Simulation summary

| compound | symmetry | functional | result |
|---|---|---|---|
| SbSeBr | P3m1 | r2SCAN+D3(BJ) | cell volume V 89.72 Å³; number of formula units Z 1 |
| CsKSn2I6 | Cm | r2SCAN+rVV10 | unit cell volume 900.0 Å³; number of atoms in the cell 20 |
| ε-W2C | - | rSCAN | conventional cell volume (9 atoms) 112.5 Å³; volume per atom 12.49 Å³ |
| Gd(OH)3 | Cmcm | r2SCAN+rVV10 | unit cell volume (28 atoms) 270.5 Å³ |
| AgBe3S4 | R3m | r2SCAN+rVV10 | unit cell volume (hexagonal axes, Z = 3) 381.4 Å³ |
| WAl2 | Cmcm | DFT (PBEsol) | unit cell volume (12 atoms) 179.1 Å³; volume per atom 14.92 Å³ |
| ZnRh2NiC | P4/mmm | vdW-DF-cx | cell volume V 59.90 Å³; number of formula units Z 1 |
| Sc2O2Te | P-3m1 | hybrid DFT (HSE06) | cell volume V 78.85 Å³; number of formula units Z 1 |